Computed values

the interface of Cd0.75Zn0.25Se with Zn0.25Mg0.75S0.25Se0.75, coherently strained to (001)-oriented InP was studied in HSE06 + spin-orbit coupling, where its band offset CBM(Zn0.25Mg0.75S0.25Se0.75) − CBM(Zn0.25Cd0.75Se) equals 0.962 eV, its band offset VBM(Zn0.25Cd0.75Se) − VBM(Zn0.25Mg0.75S0.25Se0.75) equals 0.720 eV, its calculated Eg(Zn0.25Cd0.75Se) equals 1.51 eV and its calculated Eg(Zn0.25Mg0.75S0.25Se0.75) equals 3.19 eV. Ru on AlGaN2(000-1) was studied in r2SCAN with HSE06 band edges (remark: this method failed its lab check), where its barrier height ΦBn equals 2.27 eV and its barrier height ΦBp equals 1.91 eV.